Task: estimate the r2SCAN+rVV10 result for monoclinic Cd3AsI2Br (space group Pm).
Answer: magnetic moment 0.00 μB/formula unit

Task: estimate the DFT (r2SCAN) result for rhombohedral Ni2InSnO6 (nickel indium tin oxide) (space group R3).
Answer: total magnetization per formula unit 0.00 μB

Q: What does DFT (r2SCAN) give for hexagonal intermetallic ThRhGa (space group P-62m)?
A: The magnetic moment is 0.00 μB/formula unit.

Q: What does DFT (r2SCAN) give for rhombohedral intermetallic FeRh (space group R-3m)?
A: The magnetic moment per formula unit is 0.00 μB.

Q: What does DFT (r2SCAN) give for tetragonal SrMnRhAs2 (strontium manganese rhodium arsenide) (space group I-4m2)?
A: The total spin moment is 0.00 μB per formula unit.

Task: estimate the DFT (r2SCAN) result for Ti3Mn4Co5Ge4 (space group R3m).
Answer: magnetic moment 5.00 μB per formula unit

Q: What does B3PW91 give for orthorhombic BaEuH2Cl2 (space group Imma) (remark: another spin order may be lower)?
A: The net moment is 7.00 μB/formula unit.

Task: estimate the r2SCAN+U result for tetragonal Ba2CuWO6 (barium copper tungsten oxide) (space group I4/mmm).
Answer: net magnetic moment 0.00 μB/formula unit

Q: What does DFT (r2SCAN) give for Na3Mn3CrS8 (space group R-3m)?
A: The magnetic moment per formula unit is 14.00 μB.

Q: What does DFT (PBE) give for orthorhombic DyAlGe (dysprosium aluminum germanide) (space group Cmcm) (remark: 4f moments left out)?
A: The net moment per formula unit is 0.00 μB.

Q: What does DFT (r2SCAN) give for tetragonal ScMo2N (scandium molybdenum nitride) (space group P4/nmm)?
A: The net moment per formula unit is 0.00 μB.

Task: estimate the DFT (r2SCAN) result for FeThTe3 (space group Cmcm).
Answer: total magnetization 0.00 μB per formula unit